DFT results

Ge on Ga's site in amorphous InGaZnO4 was studied in HSE06 (remark: this method failed its lab check; a learned potential made the glass; only 2 of 6 sites gave a value), where its standard deviation of the (+1/-1) trap level above EV among sites equals 0.05 eV.